Task: estimate the r2SCAN meta-GGA result for Ni3Pt (Pnma).
Answer: B$_{0}$ 210 GPa

Q: What does r2SCAN meta-GGA give for Pd3AuGa2 (Ibam)?
A: The ε$_{2}$^inter(3 eV) is 12 and the ε$_{2}$^inter(5 eV) is 6.5.

Task: estimate the HSE06+D3(BJ) result for trigonal NiSe$_{2}$ (P-3m1).
Answer: softest optical mode frequency at q = 0 (negative if unstable) 141.3 cm^-1

Task: estimate the r2SCAN+D3(BJ) result for trigonal Ti$_{3}$VS$_{3}$Se$_{5}$ (P3m1) (+3% axial strain in the [1-100] direction).
Answer: density of states within about 0.4 eV of the Fermi energy 0.369 states/eV per atom, spin polarization near E$_{F}$ 12.43 % and highest spin magnetic moment among all atomic sites 1.212 μ_B

Q: What does r2SCAN meta-GGA give for orthorhombic Y$_{4}$PdGe$_{3}$ (Pmm2)?
A: The average interband ε₂ between 800 and 2500 nm is 29.

Q: What does r2SCAN meta-GGA give for cubic MnRhZn$_{6}$ (Fm-3m)?
A: The d(log moment)/d(log volume) is 0.95 and the modulus of hydrostatic compression is 122 GPa.

Task: estimate the r2SCAN meta-GGA result for monoclinic Ti$_{4}$CN$_{3}$ (P2/c).
Answer: L* value 60, color coordinate a* 33, b* value 6 and chroma C* 33

Task: estimate the r2SCAN with HSE06 band edges result for a Ta antisite on the Ge site in monoclinic GeTa$_{2}$O$_{6}$ (Cc).
Answer: photoluminescence linewidth at room temperature for recombination of a valence-band hole with the defect in charge state +2 0.64 eV

Task: estimate the r2SCAN meta-GGA result for G-phase MnAl$_{12}$.
Answer: average energy of a set of vacancies 1.35 eV

Q: What does r2SCAN meta-GGA give for hexagonal TaNb$_{2}$AlB$_{8}$ (P6/mmm)?
A: The Nb quadrupolar coupling magnitude is 30.8 MHz, the highest nuclear quadrupole resonance frequency of niobium is 5.14 MHz, the Al-site V$_{zz}$ is 0.78 ×10²¹ V/m², the EFG asymmetry parameter η at the Al site is 0.00, the Al quadrupolar coupling magnitude is 2.78 MHz and the highest nuclear quadrupole resonance frequency of aluminum is 0.833 MHz.

Q: What does r2SCAN+rVV10 give for BaSb2Se4 (Cmcm)?
A: The enthalpy of formation is -0.9 eV per atom.

Q: What does dielectric-dependent PBE0 give for the amorphous Ti$_{x}$Hf$_{1-x}$O$_{2}$ (x = 0.7)/indium antimonide heterojunction (remark: a learned potential made the glass; this method failed its lab check)?
A: The theoretical electronic band gap of the insulating layer is 4.917 eV.

Task: estimate the r2SCAN+U+rVV10 shifted to the HSE06 gap result for hexagonal FrCoBr$_{3}$ (P6$_{3}$/mmc).
Answer: refractive index at 589 nm (E ⊥ c) 1.90 and RI at 589 nm (along c) 1.93

Q: What does r2SCAN meta-GGA give for orthorhombic ordered CdSe$_{0.75}$S$_{0.25}$ (Pmn2$_{1}$)?
A: The net spin moment is 0.0 μB per atom.

Task: estimate the r2SCAN meta-GGA result for trigonal Pd$_{7}$Cu$_{4}$Au (P-3m1).
Answer: enthalpy of formation 0.0 eV per atom

Q: What does r2SCAN meta-GGA give for rhombohedral Y$_{3}$RuO$_{6}$ (R-3)?
A: The elastic constant C$_{15}$ is 11.7 GPa.

Task: estimate the r2SCAN meta-GGA result for hexagonal Ti$_{2}$Cr$_{3}$Si (P6$_{3}$/mmc).
Answer: mean Bader charge on titanium atoms 1.26 e, mean Bader charge on chromium atoms -0.41 e and mean Bader charge on silicon atoms -1.29 e

Q: What does r2SCAN+rVV10 give for monoclinic C$_{8}$H$_{4}$N$_{2}$S$_{2}$ (P2$_{1}$/c)?
A: The energy above the hull (EAH) is 226 meV/atom, the E$_{coh}$ per atom is 5.34 eV per atom and the density is 1.75 g/cc.

Task: estimate the r2SCAN+U result for tetragonal Cs$_{4}$NpF$_{10}$ (I4/m).
Answer: Np–F nearest-neighbor distance 2.12 angstrom and Cs–F nearest-neighbor distance 2.78 angstrom

Q: What does PET-OMAD-S (machine-learned potential) give for Mg2TiGeO6 (R3)?
A: The polycrystalline transverse sound velocity is 4.436 km/s and the Debye characteristic temperature from elastic data is 683.3 K.

Task: estimate the HSE06 hybrid DFT result for monoclinic CuH$_{4}$P$_{2}$O$_{6}$ (P2$_{1}$/c).
Answer: theoretical band gap 4.5 eV

Q: What does r2SCAN meta-GGA give for Gd7Pt2Te2 (Imm2)?
A: The enthalpy of formation is -1.1 eV per atom.

Q: What does a dielectric-dependent hybrid + spin-orbit coupling give for the LaAl$_{x}$Y$_{1-x}$O$_{3}$ (x = 0.75)/lead metastannate interface, pseudomorphic on NdScO$_{3}$(001) (remark: this method failed a lab check: barrier for electrons)?
A: The band offset CBM(PbSnO$_{3}$) − CBM(LaAl$_{0.75}$Y$_{0.25}$O$_{3}$) is -2.702 eV.

Q: What does HSE06 + spin-orbit coupling give for electrons in cubic ordered Cd$_{0.75}$Zn$_{0.25}$Se (P-43m)?
A: The Seebeck coefficient α for a doping density of 1e+18/cm³ at 900 K is -369 μV/K, the Seebeck coefficient α for a doping density of 1e+19/cm³ at 900 K is -185 μV/K and the Seebeck coefficient α for a doping density of 1e+20/cm³ at 900 K is -62 μV/K.